Computed values

crystal & symmetry & system & theory & largest ratio of power factor to scattering time at 300 K [×10¹⁰ W/(m K² s)] & largest ratio of power factor to scattering time at 600 K [×10¹⁰ W/(m K² s)] & largest ratio of power factor to scattering time at 900 K [×10¹⁰ W/(m K² s)] \\
\hline
tetragonal Bi2Ni4ZrHf2Sb2 & No. 121 & conduction electrons & HSE06 with spin–orbit coupling & 10 & 35 & 67 \\